Simulation summary

## AgMgGaF6 [P-31c], Sr on Ag's site, in the growth that favours it most
r2SCAN with HSE06 band edges results
remark: further charges may be stable
midgap formation energy: 0.95 eV

## cesium praseodymium sulfide CsPrS$_2$ [#166], Mg substituting for Pr, in the growth regime where the defect forms most readily
r2SCAN+rVV10 with HSE06 band edges results
remark: further charges may be stable
midgap formation energy: 1.10 eV

## Ac$_3$Si$_2$S$_8$I [#15], Si on the S site, 8f position, fractional coordinates 0.22, 0.43, 0.41, synthesis conditions most favouring the defect
r2SCAN+rVV10 with HSE06 band edges results
remark: further charges may be stable
midgap formation energy: 3.49 eV

## ordered ZnTe$_{0.5}$S$_{0.5}$ [#8], F substituting for S, 2a site (0.92, 0, 0.28), most favorable growth conditions for the defect
r2SCAN with HSE06 band edges results
midgap formation energy: 1.21 eV

## ordered W$_{0.5}$Mo$_{0.5}$Se$_2$ [#35], Se on the W site, in the growth regime where the defect forms most readily
r2SCAN+rVV10 with HSE06 band edges results
remark: further charges may be stable
midgap formation energy: 2.60 eV

## MgSO4 [Pnma], Al on Mg's site, in the growth that favours it most
r2SCAN with HSE06 band edges results
remark: further charges may be stable
midgap formation energy: 1.69 eV

## Rb2CuTaSe4 [Fddd], Ti on Ta's site, in the growth that favours it most
r2SCAN+rVV10 with HSE06 band edges results
remark: further charges may be stable
midgap formation energy: -0.01 eV

## CaFe2O4-type strontium scandate, O vacancy, 4c site at fractional coordinates (0.07, 0.25, 0.57), growth optimized for forming this defect
r2SCAN with HSE06 band edges results
remark: further charges may be stable
midgap formation energy: -1.17 eV

## CdZnSi2P4 [I-4], C on P's site, in the growth that favours it most
r2SCAN with HSE06 band edges results
remark: further charges may be stable
midgap formation energy: 1.85 eV

## BaAl2Sb2O7 [R32], K on Ba's site, in the growth that favours it most
r2SCAN with HSE06 band edges results
remark: further charges may be stable
midgap formation energy: 1.34 eV

## magnesite (magnesium carbonate), Li in an interstitial position, in the growth regime where the defect forms most readily
r2SCAN with HSE06 band edges results
remark: further charges may be stable
midgap formation energy: 2.08 eV

## rocksalt strontium selenide, Br substituting for Se, in the growth regime where the defect forms most readily
r2SCAN+rVV10 with HSE06 band edges results
remark: further charges may be stable
midgap formation energy: -1.34 eV

## La$_3$CuGeSe$_7$ [#173], F substituting for Se, 6c site at fractional coordinates (0.1, 0.58, 0.26), growth optimized for forming this defect
r2SCAN+rVV10 with HSE06 band edges results
midgap formation energy: 1.74 eV

## LaZn3As3 [Pnma], La vacancy, in the growth that favours it most
r2SCAN with HSE06 band edges results
midgap formation energy: 1.07 eV

## Ag$_2$CdSiSe$_2$S$_2$ [#5], S vacancy, in the growth regime where the defect forms most readily
r2SCAN with HSE06 band edges results
midgap formation energy: 1.63 eV

## indium(III) bromide [#148], F substituting for Br, in the growth regime where the defect forms most readily
r2SCAN+rVV10 with HSE06 band edges results
remark: further charges may be stable
midgap formation energy: 0.27 eV

## dolomite-type barium titanium borate, H in an interstitial position, in the growth regime where the defect forms most readily
r2SCAN with HSE06 band edges results
remark: The perfect crystal gains by a distortion that a defect or a carrier set off in another calculation, so it is probably unstable at 0 K, and these numbers are for the undistorted form
midgap formation energy: 0.34 eV

## bismuth tantalum oxide Bi$_3$TaO$_7$ [#2], H in an interstitial position, in the growth regime where the defect forms most readily
r2SCAN with HSE06 band edges results
remark: further charges may be stable
midgap formation energy: 0.50 eV

## α-TeO2 [P41212], interstitial H, in the growth that favours it most
r2SCAN with HSE06 band edges results
remark: further charges may be stable
midgap formation energy: 0.61 eV

## Sr$_2$Sb$_2$O$_2$Se$_3$ [#12], F substituting for O, in the growth regime where the defect forms most readily
r2SCAN with HSE06 band edges results
remark: By its imaginary polar vibration the perfect crystal would distort at 0 K, and these numbers are for the undistorted form
midgap formation energy: 1.06 eV

## SbS2 [C2/m], Sb vacancy, site 4i at 0.12 0 0.41, in the growth that favours it most
r2SCAN+rVV10 with HSE06 band edges results
midgap formation energy: 1.16 eV

## silver zinc gallium oxide AgZn$_2$GaO$_4$ [#121], Ag vacancy, equilibrated with the crystal's decomposition phases
r2SCAN with HSE06 band edges results
remark: further charges may be stable
midgap formation energy: 1.09 eV

## ScSbTe$_3$ [#62], Sb vacancy, in the growth regime where the defect forms most readily
r2SCAN+rVV10 with HSE06 band edges results
midgap formation energy: 0.76 eV

## zinc palladium fluoride ZnPdF$_6$ [#148], F vacancy, in the growth regime where the defect forms most readily
r2SCAN with HSE06 band edges results
midgap formation energy: 1.21 eV

## Cu$_2$HgSnSe$_3$S [#8], F substituting for Se, 2a site (0.61, 0, 0.2), most favorable growth conditions for the defect
r2SCAN with HSE06 band edges results
remark: further charges may be stable
midgap formation energy: 0.90 eV

## β-lithium phosphate, O self-interstitial, in the growth regime where the defect forms most readily
r2SCAN with HSE06 band edges results
midgap formation energy: 3.59 eV

## Ag2HgI4 [P-42m], Na on Hg's site, in equilibrium with the phases into which the crystal would decompose
r2SCAN+rVV10 with HSE06 band edges results
remark: further charges may be stable
midgap formation energy: 0.65 eV

## ordered Mg$_{0.5}$Cd$_{0.5}$GeAs$_2$ [#82], Sb substituting for Ge, 2d position, fractional coordinates 0, 0.5, 0.75, optimal growth conditions for forming this defect
r2SCAN+rVV10 with HSE06 band edges results
midgap formation energy: 0.73 eV

## CuAlBr4 [P-42c], Be on Al's site, in equilibrium with the phases into which the crystal would decompose
r2SCAN+rVV10 with HSE06 band edges results
remark: further charges may be stable
midgap formation energy: -0.04 eV

## calcium zinc nitride Ca$_2$ZnN$_2$ [#139], Li substituting for Zn, in the growth regime where the defect forms most readily
r2SCAN with HSE06 band edges results
midgap formation energy: 0.92 eV

## K2Ag4S3 [C2/m], interstitial Ag, in the growth that favours it most
r2SCAN with HSE06 band edges results
midgap formation energy: 0.76 eV

## CdCON$_2$H$_4$Cl$_2$ [#2], O on the N site, 2i, frac. coords. 0.23 0.84 0.42, atomic μ fixed by the host's decomposition phases
r2SCAN+rVV10 with HSE06 band edges results
midgap formation energy: 1.13 eV